Calculated properties

compound  symmetry  case  functional  remark  result
ordered Ga0.5Al0.5N  Pmc21  -  GW (G₀W₀@r²SCAN)  -  theoretical VBM–CBM gap 4.86 eV
Cd2OSe  Pnma  (100) surface, 9.0 Å film  PBEsol+D3  -  conduction band minimum below the vacuum level 4.80 eV
La3Fe  P-1  -  r2SCAN meta-GGA  -  optical reflectivity R at 450 nm 56 %; optical reflectivity R at 550 nm 56 %; optical reflectivity R at 633 nm 56 %; optical reflectivity R at 650 nm 56 %
Pb2MgSnSe4  P2/m  -  HSE06 hybrid DFT  -  volume per atom 26.6 Å^3/atom
Na4Ga2S5  P21/c  -  r2SCAN meta-GGA  -  bulk-to-shear modulus ratio 1.72; P-wave velocity VP 4.56 km/s; transverse sound velocity 2.61 km/s; vm 2.90 km/s; Debye temperature θD 309 K; κL,min 0.69 W/(m K)
LiPd6Pt  Fm-3m  -  r2SCAN meta-GGA  -  mean Bader effective charge QB of Li 0.87 e; mean Bader effective charge QB of Pd -0.10 e; mean Bader effective charge QB of Pt -0.26 e
BaMnVF7  C2/c  -  r²SCAN+U  -  electron DOS effective mass 25 m0; 300 K effective density of conduction-band states NC 3.1e+21 cm⁻³; energy of the next same-spin conduction band above the lowest conduction band 0.00 eV; spin splitting between the conduction band edges 1.26 eV; mh* 32 m0; valence band DOS mass 11 m0
LaCeO2I2  P4mm  -  r²SCAN+rVV10  -  Nv at 300 K 1.2e+21 cm⁻³; separation of the two highest valence bands in the VBM spin channel 2.33 eV; magnitude of the VBM offset between spin channels 2.33 eV
C9H20Br5N  I-4  -  r²SCAN+rVV10  -  Br 4p orbital occupancy per atom 5.1; bromine 4p band centre (filled states only, valence band top at zero) -1.87 eV
KCu2AsS3  P-1  -  r2SCAN meta-GGA  -  As 4p orbital occupancy per atom 2.9; S 3p orbital occupancy per atom 4.8; sulfur 3p band centre (filled states only, valence band top at zero) -3.82 eV
La2ScMg5  I4/mmm  -  r2SCAN meta-GGA  -  shortest Mg–Mg bond length 3.10 Å; nearest-neighbour Sc–Mg distance 3.10 Å; nearest-neighbour La–Mg distance 3.39 Å
NiTi6N4  Cmcm  -  r2SCAN meta-GGA  -  lightness in the CIE L*a*b* color space 76; a* (CIELAB colour) 4; CIELAB b* 3; C*ab 5
Cd2SnGeP4  I-4  Al incorporated on the Sn sublattice (AlSn)  r²SCAN with HSE06 band edges  -  transition level ε(0/-1) measured from the VBM 0.03 eV; transition level ε(0/-1) measured down from the CBM 1.37 eV
La3Mg2Sb3O14  R-3m  holes  HSE06 with spin–orbit coupling  -  Seebeck coefficient at 600 K and a carrier concentration of 1e+18 cm⁻³ 781 μV K⁻¹; Seebeck coefficient at 600 K and a carrier concentration of 1e+19 cm⁻³ 583 μV K⁻¹; Seebeck coefficient at 600 K and a carrier concentration of 1e+20 cm⁻³ 387 μV K⁻¹; Seebeck coefficient at 600 K and a carrier concentration of 1e+21 cm⁻³ 204 μV K⁻¹
AgCu2BiSe4  I-42m  -  SG4  -  volume per atom 24.2 Å^3/atom
BaAl2Te4  P4/nbm  Mg on Al's site, site 2d at 0.75 0.25 0.5, in the growth that favours it most  r²SCAN+rVV10 with HSE06 band edges  further charges may be stable  formation energy (charge 0, Fermi level at VBM) 1.02 eV; formation energy (charge -1, Fermi level at VBM) 1.40 eV
double perovskite Sr2InNbO6  P21/c  -  GW (G₀W₀@r²SCAN)  -  theoretical smallest direct band-gap energy Eg,dir 5.88 eV; quasiparticle renormalization factor Z at the VBM 0.76; quasi-particle pole strength at the conduction band bottom 0.80; theoretical energy gap including spin-orbit interaction 5.75 eV; theoretical minimum direct band gap with spin-orbit coupling 5.87 eV
Ag2In2GeO6  C2/m  -  r2SCAN meta-GGA  -  direction-averaged hole mass mh (harmonic mean) 1.694 m0
TlSbF6  R-3m  +4.5% shear strain between [1-100] and [11-20]  HSE06+BSE  -  binding energy E_bind of the lowest momentum-direct exciton 2.053 eV; lowest optically allowed excitonic transition energy 4.170 eV; RI at 589 nm (incl. excitons) 1.746
ZrTi2Ru  P4/mmm  99Ru Mössbauer spectrum  r2SCAN meta-GGA  -  δ(Ru) relative to metallic Ru 0.04 mm/s; Mössbauer quadrupole coupling of ruthenium -0.02 mm/s; zz component of the Ru electric-field-gradient tensor in its principal axis system -0.197 ×10²¹ V/m²; Ru quadrupolar asymmetry parameter ηQ 0.00
KNaCuCl3  Cmcm  -  r2SCAN meta-GGA  -  mean Bader effective charge QB of K 0.87 e; mean Bader effective charge QB of Na 0.88 e; mean Bader effective charge QB of Cu 0.58 e; mean Bader effective charge QB of Cl -0.78 e
La2AgF8  C2/m  (110) surface plane, F termination above Ag and, on the other side, F termination above LaF  r2SCAN meta-GGA  -  mean specific surface energy 0.52 J/m^2; E_CBM − ESS (lowest unoccupied surface state) 0.70 eV; isotropic part of the mean tensile surface stress 0.2 N/m
P6/mmm ZrB2(10-11) on Fd-3m YIr2(111)  -  -  r²SCAN+rVV10  -  W_sep 3.90 J/m^2; minimum interfacial distance 2.11 Å; contact potential across the interface 0.65 eV
calcium bismuth tantalate  Cmc21  p-type carriers  r²SCAN with spin–orbit coupling  The holes are so heavy that they may hop rather than move in bands, which the calculation assumes  Seebeck coefficient at 300 K and a carrier concentration of 1e+18 cm⁻³ 746 μV K⁻¹; Seebeck coefficient at 300 K and a carrier concentration of 1e+19 cm⁻³ 548 μV K⁻¹; Seebeck coefficient at 300 K and a carrier concentration of 1e+20 cm⁻³ 351 μV K⁻¹; Seebeck coefficient at 300 K and a carrier concentration of 1e+21 cm⁻³ 162 μV K⁻¹